First-principles data

Q: What does r2SCAN give for the titanium cobalt boride Ti2CoB2 in P4/mbm, No. 127?
A: The net magnetic moment is 1.16 μB per formula unit.

Task: estimate the r2SCAN result for Ti5ZnSb3 in P63/mcm.
Answer: net magnetic moment 0.00 μB per formula unit

Q: What does r2SCAN give for Rh4Cu in R-3m?
A: The net magnetic moment is 0.00 μB per formula unit.

Task: estimate the r2SCAN result for CaYPd6 intermetallic in Pmma, No. 51.
Answer: net magnetic moment 0.00 μB per formula unit

Q: What does PBE give for the barium cobalt germanide BaCoGe2 in Pnma, No. 62?
A: The net magnetic moment is 0.00 μB per formula unit.

Q: What does r2SCAN+rVV10 give for AsTe3 in R-3m?
A: The net magnetic moment is 0.00 μB per formula unit.

Q: What does r2SCAN+rVV10 give for AsInSeSn in P3m1, No. 156?
A: The net magnetic moment is 0.00 μB per formula unit.

Q: What does r2SCANh give for MgBe7Sn8As16 in I-4?
A: The net magnetic moment is 0.00 μB per formula unit.